compound, symmetry, functional, electron-phonon coupling λ
C2 V1 Zr1, #166, linear response in r2SCAN, 0.889